Computed values

[PBEsol] La4GeC4 in Cc: cell volume = 690.5 Å³, number of formula units Z = 4
[r²SCAN] Al4CoGd2Ge2 in I4/mmm: cell volume (18 atoms) = 333.5 Å³